First-principles data

At the r2SCAN meta-GGA level, tetragonal CaCu₈Sb₄ (I4/m) shows an energy above hull of 76 meV/atom, a cohesive energy of 3.45 eV/atom, a states at Fermi level of 0.29 per eV per atom, an unenhanced Sommerfeld coefficient of 9.0 mJ/(mol K²), a density of 7.35 g/cm³ and a formation energy with spin-orbit coupling of -0.105 eV/atom.